| Formula | Symmetry | Functional | Computed band gap Eg [eV] |
|---|---|---|---|
| 9R-BaMnO3 | R-3m | r²SCAN+U | 2.37 |
| Ag2CdSiTe3Se | Cm | DD-RSH-CAM with spin-orbit coupling | 1.22 |